Simulation summary

compound & space group & system & method & remark & result \\
\hline
PuCdAgO5 & #15 & - & r2SCAN+U & - & mean net atomic charge of Ag from Bader analysis 0.75 e; mean net atomic charge of Cd from Bader analysis 1.34 e; mean net atomic charge of Pu from Bader analysis 2.76 e; mean net atomic charge of O from Bader analysis -0.97 e \\
CsRbThPbS4 & P2/m & - & MS0 & - & conduction-band effective mass 0.81 m0 \\
Ga4MoV3Hf4 & #121 & - & PBEsol & - & electronic DOS in a window of about ±0.4 eV centered on the Fermi energy 0.759 states/eV per atom; VRH shear modulus G 60.03 GPa; polycrystalline Young's modulus (Hill) 159.8 GPa; maximum zone-centre phonon frequency ω_max of the modelled cell 283.1 cm^-1; formation energy referenced to the P4/nmm phases of HfVGa and HfMoGa -13.57 meV per atom; ν_VRH 0.331 \\
Mo4ErNa5O16 & #88 & - & r2SCAN & - & phonon cutoff frequency 952 cm^-1; highest zone-centre LO frequency 950 cm^-1; average phonon frequency 356 cm^-1; first-moment Debye temperature 682 K; widest phononic band gap 325 cm^-1; zero-point vibrational energy 66.2 meV per atom \\
LuNaP2S6 & #2 & - & r2SCAN & - & electron–LO-phonon coupling constant α_e 2.85; electron polaron binding energy 68 meV; polaron-renormalized electron effective mass 2.0 m0; effective LO phonon energy ħω_LO 23 meV \\
PdNi2Si2 & #127 & - & r2SCAN & - & B_0 203 GPa \\
IrFe8 & #139 & (310) surface & r2SCAN & - & surface energy 2.6 J/m2 \\
Ta3ScPb4O13 & #160 & - & r2SCAN & - & Sc-site V_zz 1.83 ×10²¹ V/m²; quadrupole asymmetry parameter for scandium 0.00; magnitude of the Sc quadrupole coupling constant 9.73 MHz; highest zero-field quadrupole resonance frequency of the Sc nuclei 2.09 MHz; Ta-site V_zz -17.5 ×10²¹ V/m²; quadrupole asymmetry parameter for tantalum 0.59 \\
In4AgNi & #123 & - & r2SCAN & - & Drude plasma energy ħΩ_p 6.85 eV; Fermi velocity v_F (rms) 10.5 ×10⁵ m/s; ρ·λ 11.3 ×10⁻¹⁶ Ω m²; lowest plasma frequency ω_p 6.20 eV; max. plasma freq. 7.15 eV; best-axis ρλ 10.5 ×10⁻¹⁶ Ω m² \\
Cr4BaS7 & #14 & - & HSE06 & - & theoretical smallest valence-to-conduction band separation at the same k-point 1.56 eV; theoretical electronic band gap E_g with SOC included 1.55 eV \\
MAX-phase GaTi2C & - & - & r2SCAN+DMFT at 600 K with a fixed double counting, paramagnetic & - & charge gap of the paramagnetic DMFT solution 0.0 eV; m*/m_band (DMFT) 1.12; DMFT electronic specific heat coefficient per formula unit 3.0 mJ/(mol K²); largest unscreened (instantaneous) local moment along one axis within DMFT 1.53 μ_B; largest dynamically screened local magnetic moment along a single axis in the paramagnetic phase (DMFT) 0.06 μ_B \\
UHgTl2Br8 & #10 & - & r2SCAN+U & - & enthalpy of formation -1.1 eV per atom \\
Y6LiS8 & #225 & - & r2SCAN & - & enthalpy of formation -2.3 eV per atom \\
MgCd2Te3 & Cc & - & r2SCAN+rVV10 and r2SCAN & signs depend on the cell's orientation & piezoelectric strain tensor component d31 1.7 pC/N; piezoelectric strain tensor component d32 1.7 pC/N; piezoelectric strain tensor component d33 -3.4 pC/N; piezoelectric strain tensor component d35 0.1 pC/N \\
Al12Pd7Y2 & #174 & - & r2SCAN & - & theoretical electronic band gap 0.0 eV \\
MgBa2As2 & #36 & - & r2SCAN+rVV10 & - & B_0 39 GPa \\